Ba12RhAu5 (space group No. 12)
functional: r2SCAN+rVV10
plasma energy ħω_p: 1.79 eV
square root of the mean-square Fermi velocity: 2.85 ×10⁵ m/s
bulk resistivity × electron mean free path: 49.0 ×10⁻¹⁶ Ω m²
minimum plasma energy ħω_p: 1.56 eV
maximum plasma frequency: 2.15 eV
resistivity scaling figure of merit ρλ for the best axis: 34.1 ×10⁻¹⁶ Ω m²

CaMg4In15 (space group P4/mmm)
functional: r²SCAN
plasma energy ħω_p: 6.87 eV
square root of the mean-square Fermi velocity: 10.7 ×10⁵ m/s
bulk resistivity × electron mean free path: 11.8 ×10⁻¹⁶ Ω m²
minimum plasma energy ħω_p: 6.19 eV
maximum plasma frequency: 7.19 eV
resistivity scaling figure of merit ρλ for the best axis: 10.8 ×10⁻¹⁶ Ω m²